{"compound": "chalcopyrite CuInSe2", "space_group": "I-42d", "system": "In on Cu's site, in the growth that favours it most", "method": "r2SCAN with HSE06 band edges", "remark": "further charges may be stable", "defect formation enthalpy with the Fermi energy at midgap [eV]": 0.26}
{"compound": "antifluorite beryllium carbide", "system": "V_{Be}, at the allowed chemical potentials that minimize its formation energy", "method": "r2SCAN with HSE06 band edges", "defect formation enthalpy with the Fermi energy at midgap [eV]": 0.80}
{"compound": "MgZn₃Se₄", "space_group": "#215", "system": "Sm_{Zn}, at the allowed chemical potentials that minimize its formation energy", "method": "r2SCAN with HSE06 band edges", "defect formation enthalpy with the Fermi energy at midgap [eV]": 1.02}
{"compound": "KNaTe", "space_group": "#62", "system": "K_{Na}, at the allowed chemical potentials that minimize its formation energy", "method": "r2SCAN+rVV10 with HSE06 band edges", "defect formation enthalpy with the Fermi energy at midgap [eV]": 0.23}
{"compound": "Sr₃Te₂S", "space_group": "#139", "system": "N_{S}, at the allowed chemical potentials that minimize its formation energy", "method": "r2SCAN+rVV10 with HSE06 band edges", "defect formation enthalpy with the Fermi energy at midgap [eV]": 1.66}
{"compound": "AgCoO₂ (silver cobalt oxide)", "space_group": "#194", "system": "Agᵢ, at the allowed chemical potentials that minimize its formation energy", "method": "r2SCAN with HSE06 band edges", "remark": "further charges may be stable", "defect formation enthalpy with the Fermi energy at midgap [eV]": 5.53}
{"compound": "Ca6GaN5", "space_group": "P63/mcm", "system": "interstitial Ga, in the growth that favours it most", "method": "r2SCAN with HSE06 band edges", "remark": "further charges may be stable", "defect formation enthalpy with the Fermi energy at midgap [eV]": 1.28}
{"compound": "MgBeSn₂P₄", "space_group": "#82", "system": "V_{Sn}, defect at 2d (0, 0.5, 0.75), synthesis conditions under which it forms most readily", "method": "r2SCAN with HSE06 band edges", "remark": "further charges may be stable", "defect formation enthalpy with the Fermi energy at midgap [eV]": 1.91}
{"compound": "inverse spinel magnesium gallate", "space_group": "#74", "system": "Ce_{Mg}, at the allowed chemical potentials that minimize its formation energy", "method": "r2SCAN with HSE06 band edges", "remark": "further charges may be stable", "defect formation enthalpy with the Fermi energy at midgap [eV]": 1.25}
{"compound": "ZrTiO₄ (zirconium titanate)", "space_group": "#13", "system": "Al_{Zr}, at the allowed chemical potentials that minimize its formation energy", "method": "r2SCAN with HSE06 band edges", "defect formation enthalpy with the Fermi energy at midgap [eV]": 1.60}
{"compound": "antifluorite Na2S", "space_group": "Fm-3m", "system": "Ce on Na's site, in the growth that favours it most", "method": "r2SCAN with HSE06 band edges", "remark": "further charges may be stable", "defect formation enthalpy with the Fermi energy at midgap [eV]": -0.15}
{"compound": "Rb₂SeI₂Cl₄", "space_group": "#87", "system": "Hᵢ, at the allowed chemical potentials that minimize its formation energy", "method": "r2SCAN+rVV10 with HSE06 band edges", "defect formation enthalpy with the Fermi energy at midgap [eV]": 1.01}
{"compound": "Bi₂P₄O₁₃", "space_group": "#15", "system": "Cl_{O}, 8f position, fractional coordinates 0.11, 0.49, 0.39, synthesis conditions most favouring the defect", "method": "r2SCAN with HSE06 band edges", "remark": "further charges may be stable", "defect formation enthalpy with the Fermi energy at midgap [eV]": 1.29}
{"compound": "anorthite (CaAl2Si2O8)", "space_group": "P-1", "system": "F on O's site, site 2i at 0.01 0.07 0.33, in the growth that favours it most", "method": "r2SCAN with HSE06 band edges", "defect formation enthalpy with the Fermi energy at midgap [eV]": 0.45}
{"compound": "BaCuSeF", "space_group": "P4/nmm", "system": "Pm on Cu's site, in the growth that favours it most", "method": "r2SCAN with HSE06 band edges", "defect formation enthalpy with the Fermi energy at midgap [eV]": 4.88}
{"compound": "MgCd4Se5", "space_group": "I-4", "system": "Nd on Cd's site, in the growth that favours it most", "method": "r2SCAN+rVV10 with HSE06 band edges", "defect formation enthalpy with the Fermi energy at midgap [eV]": 0.67}
{"compound": "perovskite lanthanum lutetium oxide", "system": "F_{O}, 4c site (0.45, 0.25, 0.62), most favorable growth conditions for this defect", "method": "r2SCAN with HSE06 band edges", "remark": "further charges may be stable", "defect formation enthalpy with the Fermi energy at midgap [eV]": -0.57}
{"compound": "Fr₂ZrW₃O₁₂", "space_group": "#5", "system": "V_{O}, 4c site (0.13, 0.69, 0.69), most favorable growth conditions for this defect", "method": "r2SCAN with HSE06 band edges", "remark": "further charges may be stable", "defect formation enthalpy with the Fermi energy at midgap [eV]": -1.30}
{"compound": "brannerite-type zinc metavanadate", "system": "Vac_{Zn}, at the allowed chemical potentials that minimize its formation energy", "method": "r2SCAN with HSE06 band edges", "defect formation enthalpy with the Fermi energy at midgap [eV]": 2.15}
{"compound": "W₂MoSe₆", "space_group": "#187", "system": "Mo_{W}, at the allowed chemical potentials that minimize its formation energy", "method": "r2SCAN+rVV10 with HSE06 band edges", "defect formation enthalpy with the Fermi energy at midgap [eV]": -0.04}
{"compound": "Y₂ZnS₄", "space_group": "#62", "system": "V_{S}, position 8d, fractional coordinates 0.17, 0.52, 0.25, growth limit with the lowest E_form for this defect", "method": "r2SCAN with HSE06 band edges", "remark": "further charges may be stable", "defect formation enthalpy with the Fermi energy at midgap [eV]": 1.49}
{"compound": "B₆P (boron subphosphide)", "space_group": "#166", "system": "Ge_{P}, at the allowed chemical potentials that minimize its formation energy", "method": "r2SCAN with HSE06 band edges", "defect formation enthalpy with the Fermi energy at midgap [eV]": 0.25}
{"compound": "α-cuprous aluminum tetrachloride", "system": "Al_{Cu}, at the allowed chemical potentials that minimize its formation energy", "method": "r2SCAN with HSE06 band edges", "remark": "further charges may be stable", "defect formation enthalpy with the Fermi energy at midgap [eV]": 4.51}
{"compound": "antifluorite dimagnesium carbide", "system": "Al_{C}, at the allowed chemical potentials that minimize its formation energy", "method": "r2SCAN with HSE06 band edges", "defect formation enthalpy with the Fermi energy at midgap [eV]": 4.24}